Simulation summary

Q: What does r²SCAN give for K3Cd2RhO6 (C2/m)?
A: The electric field gradient (EFG) V_zz at cadmium nuclei is 7.85 ×10²¹ V/m² and the Cd quadrupolar asymmetry parameter η_Q is 0.08.

Q: What does r2SCAN+rVV10 give for rhombohedral Rb3CuTe2 (R-3c)?
A: The electric field gradient (EFG) V_zz at rubidium nuclei is 3.07 ×10²¹ V/m², the Rb quadrupolar asymmetry parameter η_Q is 0.51, the magnitude of the Rb quadrupole coupling constant is 9.91 MHz, the max. NQR freq. (Rb) is 5.16 MHz, the electric field gradient (EFG) V_zz at copper nuclei is -8.64 ×10²¹ V/m² and the Cu quadrupolar asymmetry parameter η_Q is 0.00.

Task: estimate the r2SCAN+rVV10 result for orthorhombic LaIrSb2 (Cmmm).
Answer: electric field gradient (EFG) V_zz at antimony nuclei 27.1 ×10²¹ V/m² and Sb quadrupolar asymmetry parameter η_Q 0.30

Q: What does r2SCAN+rVV10 give for Ca2MgBi2 (Cmc21)?
A: The electric field gradient (EFG) V_zz at magnesium nuclei is 0.91 ×10²¹ V/m², the Mg quadrupolar asymmetry parameter η_Q is 0.66, the magnitude of the Mg quadrupole coupling constant is 4.37 MHz and the max. NQR freq. (Mg) is 1.22 MHz.

Task: estimate the r2SCAN+rVV10 result for AuV2Te6 (C2/m).
Answer: electric field gradient (EFG) V_zz at vanadium nuclei 1.61 ×10²¹ V/m², V quadrupolar asymmetry parameter η_Q 0.33, magnitude of the V quadrupole coupling constant 2.03 MHz and max. NQR freq. (V) 0.430 MHz

Q: What does r²SCAN give for orthorhombic Ba3AlO4 (Pnma)?
A: The electric field gradient (EFG) V_zz at aluminum nuclei is -1.17 ×10²¹ V/m², the Al quadrupolar asymmetry parameter η_Q is 0.18, the magnitude of the Al quadrupole coupling constant is 4.16 MHz and the max. NQR freq. (Al) is 1.24 MHz.

Task: estimate the r²SCAN result for antiperovskite Ca3AuN.
Answer: electric field gradient (EFG) V_zz at calcium nuclei -10.4 ×10²¹ V/m², Ca quadrupolar asymmetry parameter η_Q 0.00, magnitude of the Ca quadrupole coupling constant 10.2 MHz, max. NQR freq. (Ca) 2.19 MHz, electric field gradient (EFG) V_zz at gold nuclei 0.00 ×10²¹ V/m² and electric field gradient (EFG) V_zz at nitrogen nuclei 0.00 ×10²¹ V/m²

Task: estimate the r2SCAN+rVV10 result for A7 phosphorus (R-3m).
Answer: electric field gradient (EFG) V_zz at phosphorus nuclei -2.84 ×10²¹ V/m² and P quadrupolar asymmetry parameter η_Q 0.00

Q: What does r2SCAN+rVV10 give for monoclinic (NH4)2Pd(C2O4)2·2H2O (P21/c)?
A: The electric field gradient (EFG) V_zz at nitrogen nuclei is -0.41 ×10²¹ V/m², the N quadrupolar asymmetry parameter η_Q is 0.19, the magnitude of the N quadrupole coupling constant is 0.202 MHz and the max. NQR freq. (N) is 0.162 MHz.

Q: What does r²SCAN give for Ca8Rh2Zn (Cm)?
A: The electric field gradient (EFG) V_zz at rhodium nuclei is -4.44 ×10²¹ V/m², the Rh quadrupolar asymmetry parameter η_Q is 0.18, the electric field gradient (EFG) V_zz at zinc nuclei is -1.83 ×10²¹ V/m², the Zn quadrupolar asymmetry parameter η_Q is 0.64, the magnitude of the Zn quadrupole coupling constant is 5.41 MHz and the max. NQR freq. (Zn) is 1.52 MHz.

Q: What does r2SCAN+U give for cubic Rb4PbNp3O12 (Im-3m)?
A: The electric field gradient (EFG) V_zz at rubidium nuclei is 3.35 ×10²¹ V/m², the Rb quadrupolar asymmetry parameter η_Q is 0.00, the magnitude of the Rb quadrupole coupling constant is 10.8 MHz, the max. NQR freq. (Rb) is 5.40 MHz and the electric field gradient (EFG) V_zz at lead nuclei is 0.00 ×10²¹ V/m².

Q: What does r²SCAN give for tetragonal Sc2TaPt9 (P4/mmm)?
A: The electric field gradient (EFG) V_zz at scandium nuclei is 0.29 ×10²¹ V/m², the Sc quadrupolar asymmetry parameter η_Q is 0.00, the magnitude of the Sc quadrupole coupling constant is 1.57 MHz, the max. NQR freq. (Sc) is 0.336 MHz, the electric field gradient (EFG) V_zz at tantalum nuclei is -3.20 ×10²¹ V/m² and the Ta quadrupolar asymmetry parameter η_Q is 0.00.

Q: What does r²SCAN give for rhombohedral Ti3V3Sn2 (R32)?
A: The electric field gradient (EFG) V_zz at titanium nuclei is 1.21 ×10²¹ V/m², the Ti quadrupolar asymmetry parameter η_Q is 0.81, the magnitude of the Ti quadrupole coupling constant is 7.21 MHz, the max. NQR freq. (Ti) is 1.44 MHz, the electric field gradient (EFG) V_zz at vanadium nuclei is -1.38 ×10²¹ V/m² and the V quadrupolar asymmetry parameter η_Q is 0.57.

Task: estimate the r2SCAN+rVV10 result for monoclinic KSr2LaSe4 (P2/m).
Answer: electric field gradient (EFG) V_zz at potassium nuclei -0.45 ×10²¹ V/m², K quadrupolar asymmetry parameter η_Q 0.46, magnitude of the K quadrupole coupling constant 0.653 MHz, max. NQR freq. (K) 0.337 MHz, electric field gradient (EFG) V_zz at lanthanum nuclei -6.57 ×10²¹ V/m² and La quadrupolar asymmetry parameter η_Q 0.25

Task: estimate the r²SCAN result for orthorhombic Zr3Ru (Cmcm).
Answer: electric field gradient (EFG) V_zz at ruthenium nuclei 10.1 ×10²¹ V/m², Ru quadrupolar asymmetry parameter η_Q 0.01, magnitude of the Ru quadrupole coupling constant 112 MHz and max. NQR freq. (Ru) 33.7 MHz

Q: What does r²SCAN give for tetragonal Nb2FeRh9 (P4/mmm)?
A: The electric field gradient (EFG) V_zz at niobium nuclei is -0.37 ×10²¹ V/m², the Nb quadrupolar asymmetry parameter η_Q is 0.00, the magnitude of the Nb quadrupole coupling constant is 2.89 MHz, the max. NQR freq. (Nb) is 0.482 MHz, the electric field gradient (EFG) V_zz at iron nuclei is 0.52 ×10²¹ V/m² and the Fe quadrupolar asymmetry parameter η_Q is 0.00.

Task: estimate the r²SCAN result for monoclinic K3NaRh2O6 (C2/m).
Answer: electric field gradient (EFG) V_zz at sodium nuclei 1.39 ×10²¹ V/m², Na quadrupolar asymmetry parameter η_Q 0.12, magnitude of the Na quadrupole coupling constant 3.48 MHz, max. NQR freq. (Na) 1.75 MHz, electric field gradient (EFG) V_zz at rhodium nuclei -6.75 ×10²¹ V/m² and Rh quadrupolar asymmetry parameter η_Q 0.09

Task: estimate the r²SCAN result for rhombohedral SrCuAu4Zn2 (R-3m).
Answer: electric field gradient (EFG) V_zz at strontium nuclei -1.53 ×10²¹ V/m², Sr quadrupolar asymmetry parameter η_Q 0.00, magnitude of the Sr quadrupole coupling constant 11.3 MHz, max. NQR freq. (Sr) 1.88 MHz, electric field gradient (EFG) V_zz at copper nuclei 0.35 ×10²¹ V/m² and Cu quadrupolar asymmetry parameter η_Q 0.00

Task: estimate the r²SCAN result for rhombohedral Zr3NbC4 (R-3m).
Answer: electric field gradient (EFG) V_zz at niobium nuclei -2.97 ×10²¹ V/m², Nb quadrupolar asymmetry parameter η_Q 0.00, magnitude of the Nb quadrupole coupling constant 23.0 MHz and max. NQR freq. (Nb) 3.83 MHz

Task: estimate the r2SCAN+rVV10 result for triclinic C17H23Cl2N3O2Zn (P1).
Answer: electric field gradient (EFG) V_zz at zinc nuclei 3.46 ×10²¹ V/m², Zn quadrupolar asymmetry parameter η_Q 0.49, magnitude of the Zn quadrupole coupling constant 10.2 MHz and max. NQR freq. (Zn) 2.94 MHz

Q: What does r²SCAN give for PdAsO4 (Pnc2)?
A: The electric field gradient (EFG) V_zz at arsenic nuclei is -3.67 ×10²¹ V/m², the As quadrupolar asymmetry parameter η_Q is 0.47, the magnitude of the As quadrupole coupling constant is 27.6 MHz and the max. NQR freq. (As) is 14.3 MHz.

Q: What does r2SCAN+rVV10 give for tetragonal AgZn2AlTe4 (I-42m)?
A: The electric field gradient (EFG) V_zz at aluminum nuclei is -0.39 ×10²¹ V/m², the Al quadrupolar asymmetry parameter η_Q is 0.00, the magnitude of the Al quadrupole coupling constant is 1.37 MHz, the max. NQR freq. (Al) is 0.412 MHz, the electric field gradient (EFG) V_zz at tellurium nuclei is -15.6 ×10²¹ V/m² and the Te quadrupolar asymmetry parameter η_Q is 0.60.

Q: What does r²SCAN give for TaNb2Si2 (P4/mbm)?
A: The electric field gradient (EFG) V_zz at tantalum nuclei is -0.83 ×10²¹ V/m², the Ta quadrupolar asymmetry parameter η_Q is 0.00, the magnitude of the Ta quadrupole coupling constant is 63.3 MHz, the max. NQR freq. (Ta) is 13.6 MHz, the electric field gradient (EFG) V_zz at niobium nuclei is -2.60 ×10²¹ V/m² and the Nb quadrupolar asymmetry parameter η_Q is 0.31.

Q: What does r²SCAN give for Zr2IrAs (P21/m)?
A: The electric field gradient (EFG) V_zz at arsenic nuclei is -3.08 ×10²¹ V/m², the As quadrupolar asymmetry parameter η_Q is 0.23, the magnitude of the As quadrupole coupling constant is 23.2 MHz and the max. NQR freq. (As) is 11.7 MHz.